Calculations on Hf4FeP (P4/mcc) with r²SCAN yield a magnetic moment of 0.86 μB/formula unit.
Calculations on Cs3Sb2Br6Cl3 (P-3m1) with r2SCAN+rVV10 yield a magnetic moment of 0.00 μB/formula unit.
With r²SCAN, we obtain for Rb₂Cr₂Sb₂O₇ (C2/m, #12) a magnetic moment of 0.01 μB/formula unit.
Calculations on Mg₈Cd₈Zn₁₅SiTe₃₂ (P-4, #81) with HSEsol yield a magnetic moment of 0.00 μB/formula unit.
Calculations on phenakite-type lithium zinc vanadate with r2SCAN+U yield a magnetic moment of 0.00 μB/formula unit.
With PBE, we obtain for TbNiSi (Pnma, #62) (remark: 4f moments left out) a magnetic moment of 0.00 μB/formula unit.
With r2SCAN+rVV10, we obtain for Tm₄Bi₃Te (Cmmm, #65) (remark: 4f moments left out) a magnetic moment of 0.00 μB/formula unit.
With PBE, we obtain for MgCuO₃ (R-3, #148) (remark: another spin order may be lower) a magnetic moment of 1.0 μB/formula unit.
With HSE06, we obtain for LaWB₄ (Pbam, #55) a magnetic moment of 0.00 μB/formula unit.
With PBEsol, we obtain for Li₂IrIn (F-43m, #216) a magnetic moment of 0.00 μB/formula unit.
With r2SCAN+rVV10, we obtain for ZnPtS₂ (P4₂/mmc, #131) a magnetic moment of 0.00 μB/formula unit.
With r²SCAN, we obtain for Mn₄Co₁₁Ge₅ (R-3m, #166) a magnetic moment of 26.01 μB/formula unit.
Calculations on As₂O₅Te (C2/c, #15) with r²SCAN yield a magnetic moment of 0.00 μB/formula unit.
Calculations on Gd₃Mg₅Tl₄ (P2/m, #10) with LDA yield a magnetic moment of 0.00 μB/formula unit.
Calculations on Zr₄TiCrN₆ (C2/m, #12) with PBEsol (remark: another spin order may be lower) yield a magnetic moment of 0.81 μB/formula unit.
With rev-vdW-DF2, we obtain for CdIBr (P3m1, #156) a magnetic moment of 0.00 μB/formula unit.
With r2SCAN+SOC, we obtain for FrFeF₆ (R-3m, #166) (remark: other calculations of this phase find no net moment) a magnetic moment of 3.00 μB/formula unit.
Calculations on NaMnAs (P4/nmm, #129) with HSE06+D3(BJ) (remark: not the ground state) yield a magnetic moment of 4.08 μB/formula unit.
Calculations on Ni₂Pd₃Au (Pmma, #51) with r²SCAN (remark: the magnetic order is undecided) yield a magnetic moment of 0.00 μB/formula unit.
Calculations on RbThSnP₃ (Cmcm, #63) with r2SCAN+rVV10 yield a magnetic moment of 0.00 μB/formula unit.
Calculations on CaVO₂ (C2/m, #12) with LDA yield a magnetic moment of 0.00 μB/formula unit.
With LDA, we obtain for Ta₂WVS₈ (Pmm2, #25) (remark: another spin order may be lower) a magnetic moment of 0.53 μB/formula unit.
With AM05, we obtain for Ti₂CrGa₂ (P4/mbm, #127) (remark: another spin order may be lower) a magnetic moment of 1.39 μB/formula unit.
Calculations on Li4Ni2Si3O10 (C2/c) with r2SCAN+U yield a magnetic moment of 0.00 μB/formula unit.
Calculations on W₇Re₂B₄C₇ (P3m1, #156) with r²SCAN yield a magnetic moment of 0.00 μB/formula unit.
With r²SCAN, we obtain for Ba₃Mn₂Ni₄P₆ (I4/mmm, #139) a magnetic moment of 0.00 μB/formula unit.
With r2SCAN+rVV10, we obtain for Bi₂ZnFeTe₅ (P2/c, #13) a magnetic moment of 0.00 μB/formula unit.
Calculations on Cs₂NaNi₂PtRhTe₆ (C2/m, #12) with r2SCAN+rVV10 yield a magnetic moment of 0.00 μB/formula unit.
Calculations on TlMoS₂ (P6₃/mmc, #194) with r2SCAN+rVV10 yield a magnetic moment of 0.00 μB/formula unit.
Calculations on trivanadium tetrasulfide (P1, #1) with r²SCAN yield a magnetic moment of 0.36 μB/formula unit.
With r²SCAN, we obtain for CdI2-type rhodium ditelluride a magnetic moment of 0.00 μB/formula unit.
Calculations on PaTcH5 (Immm) with r²SCAN yield a magnetic moment of 0.00 μB/formula unit.